1. Na2ZrGe2O7 in P-1: DFT-r2SCAN εs 11.7
2. KIO3 (potassium iodate) in R3c: DFT-r2SCAN εs 9.3 [experiment: KIO3 (P1): static permittivity = 16.9 (at 2 MHz)]
3. Li8TaO6 in P-1: r2SCAN, with HSE06's ε∞ εs 12.4
4. weberite-type Sm3TaO7 in C2221: DFT-r2SCAN εs 23.2
5. mullite-type BiMn2O5: DFT (LDA) εs 31.7
6. AgScO2 in P63/mmc: DFT-r2SCAN εs 12.2
7. Cs3RbTe2 in P-4m2, P = 0.5 GPa: DFT (LDA) εs 5.8
8. PbCl2-type stannous chloride: r2SCAN and r2SCAN+rVV10 εs 59.2